Calculated properties

[r²SCAN+rVV10 with HSE06 band edges] Pm-3m HfRu(110) on F-43m CdTe(110) (remark: this method failed a lab check: a barrier's change between two metals on one substrate): electron barrier = -0.29 eV, hole barrier = 1.58 eV
[r²SCAN+rVV10] C15H16N4O (P-1): field gradient Vzz (O) = -12.9 ×10²¹ V/m², field gradient's asymmetry (O) = 0.71, quadrupole coupling size (O) = 7.97 MHz, highest NQR line (O) = 2.21 MHz
[r²SCAN+U shifted to the HSE06 gap] Ra3Ta2VO9 (P-3m1): refractive index at long wavelengths = 2.24, electronic permittivity = 5.00, refractive index at 589 nm = 2.40, birefringence at long wavelengths = 0.017, birefringence at 589 nm = 0.056, onset of direct absorption at 1 per μm = 2.67 eV
[r²SCAN + SOC] shandite Co3InSnS2 (remark: The undoped crystal's own electrons and holes change the coefficient by 10 μV/K or more up to 10¹⁹ per cm³ at 300 K, up to 10²⁰ at 600 K and up to 10²¹ at 900 K, and the second set's often at heavier doping and lower temperature too. Those values hang on the gap, and on giving electrons and holes the same relaxation time. r2SCAN usually makes a gap too narrow. HSE06 gives these bands a gap of 0.62 eV): undoped Seebeck coefficient (a, 300 K) = 165 μV/K, undoped Seebeck coefficient (a, 600 K) = 66 μV/K, undoped Seebeck coefficient (a, 900 K) = 27 μV/K, undoped Seebeck coefficient (c, 300 K) = 122 μV/K, undoped Seebeck coefficient (c, 600 K) = 74 μV/K, undoped Seebeck coefficient (c, 900 K) = 40 μV/K